{"formula": "AgAlInLiS₄", "sg": "No. 82", "xc": "r2SCAN meta-GGA", "cell volume (Z = 2) [Å³]": 352.2}
{"formula": "AsGa₄P₃", "sg": "No. 215", "xc": "PBE+D3(BJ)", "unit cell volume (8 atoms) [Å³]": 170.0}
{"formula": "Se₂SnSr", "sg": "No. 8", "xc": "HSE06 hybrid DFT", "unit cell volume [Å³]": 238.9, "number of atoms in the cell": 8, "volume per atom [Å³]": 29.86}
{"formula": "WRu2Pt", "sg": "Cmcm", "xc": "HSE06 hybrid DFT", "unit cell volume (16 atoms) [Å³]": 226.2}
{"formula": "Hg₈SSe₃Te₄", "sg": "No. 156", "xc": "PET-OMat-S (machine-learned potential)", "unit-cell volume [Å³]": 533.9, "number of formula units Z": 1}
{"formula": "Sr2Pd3", "sg": "Immm", "xc": "BEEF-vdW", "cell volume V (Z = 2) [Å³]": 246.5}
{"formula": "Ba3PtPd4Au4", "sg": "P2", "xc": "DFT (PBEsol)", "unit cell volume (Z = 2) [Å³]": 498.5}
{"formula": "rocksalt magnesium selenide", "xc": "PET-OMat-S (machine-learned potential)", "cell volume [Å³]": 167.0, "number of atoms in the cell": 8}
{"formula": "Al₂Mo", "sg": "No. 139", "xc": "DFT (PBE)", "cell volume (6 atoms) [Å³]": 92.92}
{"formula": "GdMn₃O₁₂V₄", "sg": "No. 204", "xc": "r2SCAN+U", "unit cell volume (40 atoms) [Å³]": 412.4}
{"formula": "BSc₅Te₄", "sg": "No. 87", "xc": "r2SCAN meta-GGA", "unit cell volume (Z = 2) [Å³]": 476.6, "volume per atom [Å³]": 23.83}
{"formula": "AcH₆LiRu", "sg": "No. 187", "xc": "r2SCAN meta-GGA", "cell volume V (Z = 1) [Å³]": 92.61, "volume per atom [Å³]": 10.29}